r2SCAN+rVV10 gives R-3 ZnPtF6(01-12) on Cm ScAl3N4(010) [wurtzite (11-20)] an interfacial work of separation of 2.09 J m-2, a minimum interfacial distance of 1.72 angstrom and an interfacial dipole shift of 3.01 eV.